Simulation summary

When LiRuO3 (No. 161) is calculated with r2SCAN, the volume of the conventional unit cell (hexagonal axes, 30 atoms) is 288.3 Å³ and the volume per atom is 9.610 Å³.
We ran PBE on B2 NiMn (Pm-3m) and found that its volume of the conventional unit cell is 24.82 Å³, its number of formula units Z is 1 and its volume per atom is 12.41 Å³.
When CaCdF4 (No. 123) is calculated with r2SCAN, the volume of the conventional unit cell (6 atoms) is 79.32 Å³.
When zircon-type ScAsO4 is calculated with r2SCAN, the volume of the conventional unit cell is 279.4 Å³ and the number of formula units Z is 4.